First-principles data

Crystal & Space group & System & Functional & Result \\
\hline
Cu₂Bi₅O₁₂ & C2/m, #12 & - & r²SCAN+U & hull distance 107 meV per atom; density of states at the Fermi energy 0.22 per eV per atom; band-structure Sommerfeld coefficient γ_band 9.7 mJ/(mol K²); theoretical density 8.90 g/cm^3; DFT+SOC formation energy -0.882 eV per atom \\
LiAgSn2Se4 & Fmm2 & - & r²SCAN+rVV10 & hull distance 72 meV per atom; cohesive energy per atom 3.34 eV per atom; density of states at the Fermi energy 0.15 per eV per atom; band-structure Sommerfeld coefficient γ_band 2.88 mJ/(mol K²); theoretical density 5.36 g/cm^3; DFT+SOC formation energy -0.517 eV per atom \\
CrMoTa₂ & Fm-3m, #225 & - & r²SCAN & lowest Γ-point phonon frequency excluding acoustic modes (imaginary reported as negative) 161.7 cm⁻¹; direction-averaged CLTE at 300 K 6.113 10⁻⁶/K; Grüneisen parameter at 300 K 1.693; heat capacity at constant pressure (300 K) 96.64 J/(mol K); S at 298.15 K 126.40 J/(mol K) \\
Ru₃V & - & (111)-cut slab, roughly 9 Å in thickness, outermost Ru sites occupied by Ir & PBEsol+DMFT & linear specific heat coefficient γ 11.528 mJ/(mol K²) \\
Sn₄GaSe₆ & Cc, #9 & - & r²SCAN+rVV10 & hull distance 109 meV per atom; cohesive energy per atom 3.43 eV per atom; density of states at the Fermi energy 0.14 per eV per atom; band-structure Sommerfeld coefficient γ_band 3.5 mJ/(mol K²); theoretical density 5.21 g/cm^3; DFT+SOC formation energy -0.409 eV per atom \\
Th6Mn23 & Fm-3m & - & r²SCAN & hull distance 0.0 meV per atom; cohesive energy per atom 3.83 eV per atom; density of states at the Fermi energy 0.55 per eV per atom; band-structure Sommerfeld coefficient γ_band 38.0 mJ/(mol K²); theoretical density 8.30 g/cm^3; DFT+SOC formation energy -0.047 eV per atom \\
AgRh₄Mg₅ & P4/mmm, #123 & - & r²SCAN & hull distance 15 meV per atom; cohesive energy per atom 3.76 eV per atom; density of states at the Fermi energy 0.38 per eV per atom; band-structure Sommerfeld coefficient γ_band 8.9 mJ/(mol K²); theoretical density 6.94 g/cm^3 \\
SnInPd & Fmmm, #69 & - & r²SCAN & hull distance 70 meV per atom; cohesive energy per atom 3.62 eV per atom; density of states at the Fermi energy 0.38 per eV per atom; band-structure Sommerfeld coefficient γ_band 2.64 mJ/(mol K²); theoretical density 9.15 g/cm^3; DFT+SOC formation energy -0.364 eV per atom \\
PrNi4As2 & P42/mnm & - & r²SCAN, harmonic & lattice vibrational entropy (r2SCAN, T = 298 K) 232.4 J/(mol K); highest zone-centre mode frequency from r²SCAN, neglecting LO–TO splitting 252 cm⁻¹; frequency of the leading phonon instability in r²SCAN (negative, 0 if no mode is unstable) 0 cm⁻¹; softest optical mode frequency at the Γ point (r2SCAN, negative for an unstable mode) 92 cm⁻¹; average phonon frequency (r2SCAN) 162 cm⁻¹; vibrational zero-point energy at the r²SCAN level 30.2 meV per atom \\
Sr₅P₂O₂ & Pbam, #55 & - & PET-MAD, harmonic, on a structure that the potential relaxed and DFT didn't & MLIP ratio of the top to the bottom of the first phonon gap (1 if gapless) 1.17; E_ZP (ML potential) 33.6 meV per atom; harmonic lattice entropy at 298 K from ML force field phonons 306.0 J/(mol K) \\
Ni₈YSi₃ & C2/c, #15 & - & r²SCAN & hull distance 2 meV per atom; cohesive energy per atom 5.18 eV per atom; density of states at the Fermi energy 0.68 per eV per atom; band-structure Sommerfeld coefficient γ_band 19.3 mJ/(mol K²); theoretical density 7.42 g/cm^3 \\
HfTi2Se & Cmcm & - & r²SCAN & hull distance 0.0 meV per atom; cohesive energy per atom 5.29 eV per atom; density of states at the Fermi energy 0.57 per eV per atom; band-structure Sommerfeld coefficient γ_band 5.40 mJ/(mol K²); theoretical density 8.44 g/cm^3; DFT+SOC formation energy -0.728 eV per atom \\
SnNbTi & Cmcm, #63 & - & r²SCAN & hull distance 11 meV per atom; cohesive energy per atom 5.11 eV per atom; density of states at the Fermi energy 0.50 per eV per atom; band-structure Sommerfeld coefficient γ_band 3.54 mJ/(mol K²); theoretical density 7.69 g/cm^3; DFT+SOC formation energy -0.318 eV per atom \\
WPtCl₆ & C2/m, #12 & - & PET-MAD, harmonic, at constant volume, on a structure that the potential relaxed and DFT didn't & harmonic heat capacity at 298 K by a learned potential 182.4 J/(mol K) \\
zircon-type erbium phosphate (ErPO4) & - & - & r²SCAN & heat capacity C_v at 50 K 13.2 J/(mol K); heat capacity C_v at 100 K 40.2 J/(mol K); heat capacity C_v at 200 K 76.8 J/(mol K); heat capacity C_v at 298 K 98.4 J/(mol K); heat capacity C_v at 600 K 129.6 J/(mol K); heat capacity C_v at 1000 K 141.6 J/(mol K) \\
SrHPO₃·H₂O & P2₁/c, #14 & - & r²SCAN+rVV10 & heat capacity C_v at 50 K 27.0 J/(mol K); heat capacity C_v at 100 K 62.1 J/(mol K); heat capacity C_v at 200 K 99.9 J/(mol K); heat capacity C_v at 298 K 125.1 J/(mol K); heat capacity C_v at 600 K 168.3 J/(mol K); heat capacity C_v at 1000 K 191.7 J/(mol K) \\